Calculated properties

Formula & Symmetry & Theory & Average nearest-neighbor distance at the 4-coordinate Zn site [angstrom] \\
\hline
Sn3ZnMg2O6 & Cm, no. 8 & HSE06 & 2.092 \\